HSE06+D3(BJ) gives Se6 Sn2 Zr1 in R-3 a cell volume V (hexagonal axes, Z = 3) of 668.3 Å³.
DFT-HSE06 predicts that Pt1 Rh1 Ti2 in P4/mmm has a unit cell volume (Z = 1) of 59.57 Å³ and a volume per atom of 14.89 Å³.